At the hybrid DFT (HSE06) level, the F–Sc complex (Fᵢ–Sc_Zr) in monoclinic zirconium dioxide in P2₁/c (remark: Sc_Zr–F_i(0) can rearrange into a lower defect; the host may rearrange around Sc_Zr–F_i(0); Sc_Zr–F_i can rearrange into a lower defect; the host may rearrange around F_i(0); F_i can rearrange into a lower defect) shows a binding energy (positive if they attract) (Sc_Zr(0) + F_i(0) → Sc_Zr–F_i(0)) of 0.98 eV.
At the PBE0 level, the vacancy–vacancy complex (VSi–VO) in alpha-quartz silica in P3₂21 (remark: v_O–v_Si(-2) may not be converged; the host may rearrange around v_Si(-2)) shows a binding energy (positive if they attract) (v_O(0) + v_Si(-2) → v_O–v_Si(-2)) of 5.70 eV.